Simulation summary

GGA-PBEsol gives FeCuSi (Cmcm) a net spin moment of 0.00 Bohr magnetons per atom. r²SCAN gives CeFe2GeN (Cmcm) a net spin moment of 0.17 Bohr magnetons per atom.